DFT results

crystal, symmetry, method, result
Mn3 Ni2 Si1, Fd3̄m, r2SCAN meta-GGA, avg. Bader charge (Mn) 0.47 e; avg. Bader charge (Ni) -0.76 e; avg. Bader charge (Si) 0.12 e
V7Ru6B8, P6/m, r2SCAN meta-GGA, avg. Bader charge (V) 1.26 e; avg. Bader charge (Ru) -0.51 e; avg. Bader charge (B) -0.72 e
Al1 N1 Sc2 Y1, P4/mmm, r2SCAN meta-GGA, avg. Bader charge (Y) 1.49 e; avg. Bader charge (Sc) 1.44 e; avg. Bader charge (Al) -2.28 e; avg. Bader charge (N) -2.08 e
Cu2 Mn1 Pd5, I4/mmm, r2SCAN meta-GGA, avg. Bader charge (Mn) 0.93 e; avg. Bader charge (Pd) -0.27 e; avg. Bader charge (Cu) 0.21 e
Gd1 Mg1 Rb1 Se3, Cmcm, r2SCAN+rVV10, avg. Bader charge (Rb) 0.82 e; avg. Bader charge (Gd) 1.86 e; avg. Bader charge (Mg) 1.63 e; avg. Bader charge (Se) -1.44 e
ScAg2Zn2, Cm, r2SCAN meta-GGA, avg. Bader charge (Sc) 1.53 e; avg. Bader charge (Ag) -0.59 e; avg. Bader charge (Zn) -0.17 e
In1 Ni1 Pt1 Zr1, F4̄3m, r2SCAN meta-GGA, avg. Bader charge (Zr) 1.70 e; avg. Bader charge (Ni) -0.53 e; avg. Bader charge (Pt) -1.57 e; avg. Bader charge (In) 0.40 e
BaY4Si3O13, P63, r2SCAN meta-GGA, avg. Bader charge (Ba) 1.59 e; avg. Bader charge (Y) 2.30 e; avg. Bader charge (Si) 3.30 e; avg. Bader charge (O) -1.59 e
C1 S5 Y6, C2/m, r2SCAN meta-GGA, avg. Bader charge (Y) 1.76 e; avg. Bader charge (C) -2.45 e; avg. Bader charge (S) -1.63 e
In1 N1 Y2 Zr1, P4/mmm, r2SCAN meta-GGA, avg. Bader charge (Y) 1.50 e; avg. Bader charge (Zr) 1.04 e; avg. Bader charge (In) -1.98 e; avg. Bader charge (N) -2.07 e
Al2 Nb1 Ni3, P4/mmm, r2SCAN meta-GGA, avg. Bader charge (Nb) 0.86 e; avg. Bader charge (Ni) -1.56 e; avg. Bader charge (Al) 1.91 e
AgAuF, P3m1, r2SCAN meta-GGA, avg. Bader charge (Ag) 0.54 e; avg. Bader charge (Au) 0.17 e; avg. Bader charge (F) -0.71 e
Cl1 Cu6 Ga1 O8, Fm3̄m, r2SCAN meta-GGA, avg. Bader charge (Cu) 1.21 e; avg. Bader charge (Ga) 1.97 e; avg. Bader charge (Cl) -0.77 e; avg. Bader charge (O) -1.06 e
RaCr5Se8, C2/m, r2SCAN meta-GGA, avg. Bader charge (Ra) 1.51 e; avg. Bader charge (Cr) 1.23 e; avg. Bader charge (Se) -0.96 e
Mg3PtN, Pm-3m, r2SCAN meta-GGA, avg. Bader charge (Mg) 1.65 e; avg. Bader charge (Pt) -2.54 e; avg. Bader charge (N) -2.40 e
B4 Cs1 H16 Y1, I4₁/a, r2SCAN meta-GGA, avg. Bader charge (Cs) 0.91 e; avg. Bader charge (Y) 2.11 e; avg. Bader charge (B) 1.77 e; avg. Bader charge (H) -0.63 e
C₁₀H₈N₂O₈, P2₁/c, r2SCAN+rVV10, avg. Bader charge (C) 0.60 e; avg. Bader charge (H) 0.52 e; avg. Bader charge (O) -1.09 e; avg. Bader charge (N) -0.73 e
BaMg4Ge2Si, P4/mmm, r2SCAN meta-GGA, avg. Bader charge (Ba) 1.21 e; avg. Bader charge (Mg) 1.52 e; avg. Bader charge (Ge) -2.10 e; avg. Bader charge (Si) -3.08 e
Bi1 Pd6 Sr2, C2/m, r2SCAN meta-GGA, avg. Bader charge (Sr) 1.38 e; avg. Bader charge (Pd) -0.48 e; avg. Bader charge (Bi) 0.15 e
Li2PdP2O7, Imma, r2SCAN meta-GGA, avg. Bader charge (Li) 0.91 e; avg. Bader charge (Pd) 0.95 e; avg. Bader charge (P) 3.87 e; avg. Bader charge (O) -1.50 e
Mg1 Rh3 Ta2, P4/mmm, r2SCAN meta-GGA, avg. Bader charge (Mg) 1.58 e; avg. Bader charge (Ta) 1.25 e; avg. Bader charge (Rh) -1.36 e
La4 Mg1 Zn5, P4/mmm, r2SCAN meta-GGA, avg. Bader charge (La) 1.10 e; avg. Bader charge (Mg) 1.39 e; avg. Bader charge (Zn) -1.16 e
Cr1 Si4 Ti1, P2, r2SCAN meta-GGA, avg. Bader charge (Ti) 1.22 e; avg. Bader charge (Cr) 0.52 e; avg. Bader charge (Si) -0.43 e
Cu1 K2 O6 Pt2, C2/m, r2SCAN+U, avg. Bader charge (K) 0.86 e; avg. Bader charge (Cu) 1.21 e; avg. Bader charge (Pt) 1.54 e; avg. Bader charge (O) -1.00 e